{"formula": "MgBeZn₄S₆", "sg": "Cm", "case": "-1% uniaxial strain along [100]", "xc": "DFT-PBEsol", "hole effective mass (harmonic mean over directions) [m_0]": 0.581, "ΔE vs. the undeformed cell [meV atom⁻¹]": 0.568, "uniaxial stress σ (positive in tension) [GPa]": -0.882}
{"formula": "strontium zinc oxysulfide (SrZnOS)", "sg": "P6₃mc", "xc": "mBJ", "hole effective mass (harmonic mean over directions) [m_0]": 1.341}
{"formula": "RbLiSe", "sg": "P-6m2", "xc": "AM05", "remark": "doubtful", "hole effective mass (harmonic mean over directions) [m_0]": 1.046}
{"formula": "Cd₄SSeTe₂", "sg": "I-4", "xc": "DFT (r2SCAN)", "hole effective mass (harmonic mean over directions) [m_0]": 0.257}
{"formula": "MgGa₂SnN₄", "sg": "Pmm2", "xc": "DFT (LDA)", "remark": "doubtful", "hole effective mass (harmonic mean over directions) [m_0]": 1.217}
{"formula": "MgGa₂O₃Se", "sg": "P1", "xc": "DFT (LDA)", "remark": "doubtful", "hole effective mass (harmonic mean over directions) [m_0]": 1.847}
{"formula": "Ge₂CdO₂I₂", "sg": "C2/m", "xc": "r2SCAN+rVV10", "hole effective mass (harmonic mean over directions) [m_0]": 0.613}
{"formula": "SbInO₃", "sg": "Pnma", "xc": "LAK", "hole effective mass (harmonic mean over directions) [m_0]": 2.086, "median optical transition energy E_med [eV]": 6.968}
{"formula": "NaYCl₂Br₂", "sg": "R3m", "xc": "DFT-PBEsol", "hole effective mass (harmonic mean over directions) [m_0]": 0.922}
{"formula": "ZrNiGe half-Heusler", "xc": "LDA (VWN)", "hole effective mass (harmonic mean over directions) [m_0]": 0.597}
{"formula": "KCuC₂", "sg": "P4/mmm", "xc": "DFT-PBEsol", "hole effective mass (harmonic mean over directions) [m_0]": 1.030, "isotropic shear modulus μ (Hill approximation) [GPa]": 17.67, "VRH Young's modulus [GPa]": 45.56, "elastic constant C11 [GPa]": 30.54, "elastic constant C12 [GPa]": 14.87}
{"formula": "C₃I₃N₃", "sg": "R-3c", "xc": "r2SCAN+D3(BJ)", "remark": "doubtful", "hole effective mass (harmonic mean over directions) [m_0]": 3.427}